Computed values

GaAlBAs2P (#1), ordered P1 structure with 50% unlike-atom pairs | PBEsol (remark: doubtful: it relaxed to a cell whose proportions differ from the given one's by over 8%) | energy relative to the C2 order: -0.385 meV/atom